At the r²SCAN+rVV10 level, Bi2Te3 [C2, No. 5] shows a calculated VBM–CBM gap of 0.64 eV. Experiment gives Bi2Te3 (tellurobismuthite, R-3m) a band gap of 0.15 eV.
According to HSE06 hybrid DFT, Br2PdS6 [P-1, No. 2] has a calculated min. direct gap of 2.05 eV and a calculated energy gap including spin-orbit interaction of 2.05 eV.
At the r2SCAN meta-GGA level, Mg on Al's site next to S on N's site in wurtzite AlN [P63mc] shows a (+1/0) defect level above the top of the valence band of -0.13 eV.
At the r2SCAN meta-GGA level, CaZrN2 [R-3m] shows a phonon cut-off frequency ν_max of 631 cm-1, a phonon band center of 335 cm-1, a TD derived from the average phonon frequency of 643 K, a largest gap in the vibrational density of states (VDOS) of 0 cm-1, a zero-point energy of 62.3 meV/atom and a specific isochoric heat capacity cv at T = 298 K of 0.496 J/g·K.
According to r²SCAN+rVV10 with HSE06 band edges, V on Zn's site in ZnAl2Te4 [I-4] (in the growth that favours it most) (remark: further charges may be stable) has a defect formation energy at the valence band maximum (q = +2) of 0.58 eV, a defect formation energy at the valence band maximum (q = +1) of 0.10 eV, a defect formation energy at the valence band maximum (q = 0) of 0.96 eV, a defect formation energy at the valence band maximum (q = -1) of 3.08 eV and a defect formation energy at the valence band maximum (q = -2) of 5.82 eV.
According to r²SCAN+rVV10, cubic LaMg (100) covered by fcc Pd (100) has a work of separation of 4.16 J m⁻², a shortest nearest-neighbor distance across the interface of 2.77 Å and a contact potential difference Φ(Pd) − Φ(LaMg) of 2.64 eV.
At the HSE06 hybrid DFT level, F6SbTl [R-3, No. 148] shows a bulk modulus B0 of 10 GPa.
At the r²SCAN+rVV10 level, amorphous zinc indium tin oxide (Zn0.43In0.33Sn0.24O1.405) (remark: a learned potential made the glass; this method failed its lab check; its conductivities tend to be low) shows a κAF at 600 K of 0.875 W m⁻¹ K⁻¹.
At the r2SCAN meta-GGA level, K2O8V2Zr [P-3, No. 147] shows an average Bader volume of K of 20.9 Å^3, an average Bader volume of Zr of 10.2 Å^3, an average Bader volume of V of 7.5 Å^3 and an average Bader volume of O of 17.9 Å^3.
At the r2SCAN meta-GGA level, Ru3CuGa4 [Pmmm] shows a ρλ along the worst axis of 27.7 ×10⁻¹⁶ Ω m².
According to r2SCAN meta-GGA, AcIrOSb [P4/nmm, No. 129] has an interband part of Im ε(ω) at a photon energy of 0.5 eV of 2.7, an interband part of Im ε(ω) at a photon energy of 0.75 eV of 4.1, an interband part of Im ε(ω) at a photon energy of 1 eV of 5.3, an interband part of Im ε(ω) at a photon energy of 1.25 eV of 10, an interband part of Im ε(ω) at a photon energy of 1.5 eV of 6.8 and an interband part of Im ε(ω) at a photon energy of 2 eV of 10.
At the r2SCAN meta-GGA level, IrRhScY [F-43m, No. 216] shows an average volume per atom of 18.2 Å³/atom.
At the r2SCAN meta-GGA level, BaGa3Ni [Cmcm, No. 63] shows an interband part of Im ε(ω) at a photon energy of 0.5 eV of 92, an interband part of Im ε(ω) at a photon energy of 0.75 eV of 56, an interband part of Im ε(ω) at a photon energy of 1 eV of 38, an interband part of Im ε(ω) at a photon energy of 1.25 eV of 28, an interband part of Im ε(ω) at a photon energy of 1.5 eV of 25 and an interband part of Im ε(ω) at a photon energy of 2 eV of 13.
According to r²SCAN+rVV10, against HSE06's band edges, thallium replacing aluminum in AlCu2InTe4 [I-4, No. 82] has an acceptor level above the VBM of 1.51 eV and a deepest defect level measured from the nearest band edge of 0.04 eV.
According to r²SCAN+rVV10, In (101) bonded to MoN (10−10) has a work of separation of 1.17 J m⁻², a W_adh (upper limit 2 × metal surface energy) of 1.03 J m⁻², an equilibrium wetting angle θeq of 0 degrees and an interfacial distance of 2.12 Å.
According to DD-RSH-CAM, lithium replacing beryllium in chalcopyrite As2BeSi has an acceptor ionization energy (0/−1) of 0.06 eV and a (0/−1) defect level below the bottom of the conduction band of 1.62 eV.
According to r2SCAN meta-GGA, CuPdSb2Sr [P4/nmm, No. 129] has an absolute value of eQV_zz/h at the palladium nucleus of 75.8 MHz, a frequency of the uppermost Pd NQR line of 22.7 MHz, an EFG tensor eigenvalue Vzz for Cu of -0.49 ×10²¹ V/m², a quadrupole asymmetry parameter for copper of 0.00, an absolute value of eQV_zz/h at the copper nucleus of 2.59 MHz and a frequency of the uppermost Cu NQR line of 1.29 MHz.
According to r2SCAN meta-GGA, SrNi [P63/mmc] (on the lattice of BaNi) (remark: without LO-TO splitting) has a highest-frequency Γ mode without LO–TO splitting of 262 cm-1.
According to r2SCAN meta-GGA, η-Al2NiOTi3 has an interband part of Im ε(ω) at a photon energy of 0.5 eV of 61, an interband part of Im ε(ω) at a photon energy of 0.75 eV of 70, an interband part of Im ε(ω) at a photon energy of 1 eV of 28, an interband part of Im ε(ω) at a photon energy of 1.25 eV of 23, an interband part of Im ε(ω) at a photon energy of 1.5 eV of 25 and an interband part of Im ε(ω) at a photon energy of 2 eV of 18.
According to r2SCAN meta-GGA, SSe5Y6 [C2/m, No. 12] has a bulk modulus B0 of 80 GPa.
According to r²SCAN + spin-orbit coupling, β-RuP4 [P-1] (remark: The undoped crystal's own electrons and holes change the coefficient by 10 μV/K or more up to 10¹⁸ per cm³ at 900 K, and the second set's often at heavier doping and lower temperature too. Those values hang on the gap, and on giving electrons and holes the same relaxation time. r2SCAN usually makes a gap too narrow. HSE06 gives these bands a gap of 1.92 eV) has a S (undoped, 900 K) of -85 μV K⁻¹.
At the SCAN level, CdCu2O3 [Pmmn] shows a density of electronic states g(E) within roughly 0.4 eV on either side of the Fermi level of 0.282 states/eV per atom.
According to r2SCAN meta-GGA, FeNiPtTi [Pmmm, No. 47] has an interband part of Im ε(ω) at a photon energy of 3 eV of 23 and an interband part of Im ε(ω) at a photon energy of 5 eV of 6.7.
At the r2SCAN meta-GGA level, the (01-12) facet of FeInO3 [R32, No. 155] shows a specific surface energy of 1.25 J m⁻².